{"formula": "Y3SbS2", "sg": "P-3m1", "xc": "DFT (r2SCAN)", "E above hull [meV atom⁻¹]": 46, "cohesive energy of the solid [eV per atom]": 5.40, "DOS at the Fermi level [per eV per atom]": 0.34, "Sommerfeld constant without mass enhancement [mJ/(mol K²)]": 4.86, "density [g/cm³]": 5.26, "formation enthalpy with spin-orbit coupling [eV per atom]": -1.930}
{"formula": "V6WCr5", "sg": "Cmmm", "xc": "DFT (r2SCAN)", "E above hull [meV atom⁻¹]": 59, "cohesive energy of the solid [eV per atom]": 4.41, "DOS at the Fermi level [per eV per atom]": 1.04, "Sommerfeld constant without mass enhancement [mJ/(mol K²)]": 29.5, "density [g/cm³]": 7.99, "formation enthalpy with spin-orbit coupling [eV per atom]": 0.042}